DFT results

WSe2 (space group No. 187)
functional: r²SCAN+D3(BJ)
computed minimum direct band gap: 1.625 eV
lab value: WSe2 (2H, P63/mmc): smallest direct gap 1.78 eV (single crystal, 117 K, A exciton series limit, n = 2 to 5, thickness above 200 nm, exciton absorption series)

HfCl4 (space group P2/c), at 300 K
functional: r²SCAN+rVV10
median phonon group velocity (heat-carrying modes, minimum-κ direction): 1.0 km/s
median relaxation time τ of the heat carriers in the most thermally resistive direction: 9.5 ps

Ba2ThO4 (space group No. 55)
functional: HSE06
computed band gap E_g: 4.5 eV

Ti3Pt2Ga (space group No. 123)
functional: r2SCAN
min. optical phonon freq. at Γ (imag. as negative): 67.16 cm^-1

CaBe15Si16As32 (space group No. 82)
functional: r²SCANh
formation energy from the elements: -0.3 eV atom⁻¹

RaAg2O4 (space group No. 88)
functional: r²SCAN shifted to the HSE06 gap
static refractive index n(0): 2.49
ε_∞: 6.22
refractive index at a wavelength of 589 nm: 2.78
long-wavelength Δn: 0.399
589 nm birefringence: 0.528
E_onset (direct absorption, α = 1/μm): 2.45 eV

MgTiIrAl (space group No. 216), H in an interstitial position
functional: HSE06
(+/0) thermodynamic transition level above the valence band edge: 1.17 eV
(+/0) thermodynamic transition level below the conduction band edge: 0.45 eV

Rh2In3 (space group No. 164), uniaxial strain ε = -0.8% along [0001]
functional: HSE06
min. optical phonon freq. at Γ (imag. as negative): 105.4 cm^-1

Te2Se (space group P-3m1)
functional: r²SCAN+rVV10
formation energy from the elements: 0.1 eV atom⁻¹

CuSe (space group No. 186)
functional: r2SCAN
visible light transmittance of a 10 nm film: 86 %
hyperbolic window width: 0.01 eV
absorptive part ε_2 of the interband dielectric function averaged from 800 to 2500 nm: 15

black P (space group No. 64)
functional: HSE06+SOC
intrinsic Seebeck coefficient along the a axis at 300 K: 118 uV/K
intrinsic Seebeck coefficient along the a axis at 600 K: -87 uV/K
intrinsic Seebeck coefficient along the a axis at 900 K: -154 uV/K
undoped b-axis Seebeck coefficient at 300 K: -284 uV/K
undoped b-axis Seebeck coefficient at 600 K: -158 uV/K
undoped b-axis Seebeck coefficient at 900 K: -104 uV/K

Au3Ag2In (space group P-6m2), (11-20) surface, 8.9 Å film
functional: HSE12s
computed band gap E_g: 0.0 eV

amorphous In66Zn16Ga11Sn7 oxide
functional: r²SCAN+rVV10
remark: a learned potential made the glass
Cahill-Watson-Pohl minimum thermal conductivity at T = 300 K: 0.92 W/mK
Cahill-Pohl minimum thermal conductivity at high temperature: 1.0 W/mK
v_L: 5.09 km/s
shear wave velocity: 2.55 km/s

GdSiO (space group C2/m), -2% uniaxial strain along [11-20]
functional: MACE-MPA-0 (machine-learned potential)
maximum zone-centre phonon frequency ω_max of the modelled cell: 481.4 cm^-1
E_strain: 3.615 meV per atom
uniaxial stress σ (positive in tension): -3.269 GPa

K2Ca2Si2O7 (space group No. 162)
functional: r²SCAN shifted to the HSE06 gap
RI at 589 nm (polarization ⊥ c): 1.67
refractive index along the c axis at 589 nm: 1.66

SrCaLaSbO6 (space group No. 7)
functional: r2SCAN
rms vibrational amplitude of O in the a direction at 298 K: 0.089 Å
root-mean-square displacement of oxygen atoms along b at 298 K: 0.089 Å
rms displacement of O along c at 298 K: 0.090 Å